rhombohedral sodium cerium bismuth sulfide Na4Ce3BiS8 (space group R-3m, rhombohedral) / r2SCAN shifted to the HSE06 gap / static refractive index n(0): 2.15 / high-frequency dielectric constant: 4.61 / RI at 589 nm: 2.21 / Δn(λ → ∞): 0.121 / birefringence Δn at 589 nm: 0.138 / Abbe number Vd: 24
rock-salt CaPo / r2SCAN+rVV10 shifted to the HSE06 gap / static refractive index n(0): 2.67 / high-frequency dielectric constant: 7.13 / RI at 589 nm: 3.01 / E_onset (direct absorption, α = 1/μm): 2.54 eV / theoretical offset of the absorption onset above the band gap: 0.47 eV / E_onset (direct absorption, α = 10/μm): 2.96 eV